Calculated properties

When Pt7NiHo2 (#6) is calculated with DFT-r2SCAN (remark: 4f moments left out), the net magnetic moment is 0.00 μB per formula unit.
We ran DFT-r2SCAN on PtMg2Ge (#194) and found that its net magnetic moment is 0.00 μB per formula unit.